{"compound": "K₃B₅PO₁₁(OH)₂", "space_group": "P2/c, #13", "method": "r2SCAN", "cell volume (Z = 2) [Å³]": 593.3, "volume per atom [Å³]": 12.36}